Computed values

trigonal MoN<sub>2</sub>Zr (P-3m1) by PBE => unit cell volume (4 atoms) 44.65 Å³
triclinic Ca<sub>16</sub>Hf<sub>15</sub>O<sub>48</sub>Te (P1) by r2SCAN => unit cell volume (80 atoms) 1027 Å³
Ga2GeSi2Te3 (R3m) by optB86b-vdW => unit cell volume (hexagonal axes) 659.5 Å³, number of atoms in the cell 24, volume per atom 27.48 Å³
germanane (GeH) (P-3m1) by r²SCAN+rVV10 => unit cell volume (Z = 2) 68.56 Å³
monoclinic C<sub>2</sub>H<sub>6</sub>Br<sub>2</sub>SSe (P2<sub>1</sub>/c) by r²SCAN+D3(BJ) => unit cell volume 719.2 Å³, number of atoms in the cell 48, volume per atom 14.98 Å³
tetragonal CNiRh<sub>2</sub>Zn (P4/mmm) by r2SCAN => unit cell volume (5 atoms) 59.88 Å³
ordered In$_{0.5}$Ga$_{0.25}$Al$_{0.25}$P (P-4m2) by PET-OMat-S (machine-learned potential) => unit cell volume 187.9 Å³, number of atoms in the cell 8
rhombohedral LiNa<sub>5</sub>O<sub>6</sub> (R32) by HSE06 => unit cell volume (hexagonal axes) 439.0 Å³, number of atoms in the cell 36
tetragonal AlAuS<sub>2</sub> (P4<sub>2</sub>/m) by r2SCAN => unit cell volume (Z = 2) 214.1 Å³, volume per atom 26.76 Å³
MgHgZn2S4 (I-42m) by HSE06 => unit cell volume 352.0 Å³, number of atoms in the cell 16
monoclinic Au<sub>2</sub>CaO<sub>4</sub>Zr (P2/c) by r2SCAN => unit cell volume 248.3 Å³, number of formula units Z 2
trigonal Br<sub>6</sub>CdCsSc (P312) by r²SCAN+SOC => unit cell volume 352.7 Å³, number of formula units Z 1, volume per atom 39.19 Å³
rhombohedral ordered Mg<sub>0.5</sub>Cd<sub>0.5</sub>Se (R3m) by PBEsol => unit cell volume (hexagonal axes, 12 atoms) 325.6 Å³
kagome Fe3Sn2 (R-3m) by rev-vdW-DF2 => unit cell volume (hexagonal axes, Z = 6) 476.1 Å³
tetradymite-type Sb<sub>2</sub>SeTe<sub>2</sub> (R-3m) by r²SCAN+rVV10 => unit cell volume (hexagonal axes) 468.0 Å³, number of formula units Z 3
orthorhombic Au<sub>3</sub>InNi<sub>8</sub>Zn<sub>4</sub> (Immm) by r2SCAN => unit cell volume 415.7 Å³, number of formula units Z 2, volume per atom 12.99 Å³
Cs2La2SSe3 (P3m1) by SevenNet-0+D3(BJ) (machine-learned potential) => unit cell volume 276.7 Å³, number of formula units Z 1
monoclinic C<sub>2</sub>H<sub>4</sub>N<sub>5</sub>NaO<sub>6</sub> (C2/c) by r²SCAN+rVV10 => unit cell volume 770.4 Å³, number of formula units Z 4, volume per atom 10.70 Å³
hexagonal CdMg<sub>14</sub>Zr (P-6m2) by r2SCAN => unit cell volume (Z = 1) 356.2 Å³, volume per atom 22.26 Å³
CdHgSeS (Cc) by r2SCAN => unit cell volume 438.2 Å³, number of atoms in the cell 16
rhombohedral HgNa<sub>4</sub>P<sub>2</sub> (R-3m) by r²SCAN+rVV10 => unit cell volume (hexagonal axes, Z = 3) 539.7 Å³, volume per atom 25.70 Å³
Ruddlesden–Popper O<sub>7</sub>Sr<sub>3</sub>Ti<sub>2</sub> by MACE-MPA-0 (machine-learned potential) => unit cell volume (24 atoms) 318.7 Å³
3R-Se<sub>2</sub>W (R3m) by GFN1-xTB (tight binding) (remark: doubtful: it relaxed to a cell whose proportions differ from the given one's by over 8%) => unit cell volume (hexagonal axes) 168.7 Å³, number of atoms in the cell 9
InGa3N2As2 (R3m) by HSE06 => unit cell volume (hexagonal axes) 428.6 Å³, number of formula units Z 3
α-Bi<sub>2</sub>O<sub>3</sub> (P2<sub>1</sub>/c) by PBEsol => unit cell volume (Z = 4) 324.6 Å³, volume per atom 16.23 Å³
hexagonal Ni<sub>2</sub>SnTa (P6<sub>3</sub>/mmc) by r2SCAN => unit cell volume 117.8 Å³, number of formula units Z 2
gamma-GeMg<sub>2</sub>O<sub>4</sub> by vdW-DF-C09 => unit cell volume (Z = 8) 575.6 Å³
orthorhombic BaO<sub>2</sub>Pd (Cmcm) by r2SCAN => unit cell volume 304.0 Å³, number of atoms in the cell 16
cubic CdO (F-43m) by optB88-vdW => unit cell volume 134.5 Å³, number of atoms in the cell 8
SiSSe (P3m1) by PBE+D3(BJ) => unit cell volume (3 atoms) 57.96 Å³
trigonal Ge<sub>2</sub>S<sub>5</sub>Sc<sub>2</sub> (P-3m1) by LDA => unit cell volume (Z = 1) 176.6 Å³
tetragonal NiV (P4/mmm) by r2SCAN => unit cell volume (Z = 1) 23.28 Å³, volume per atom 11.64 Å³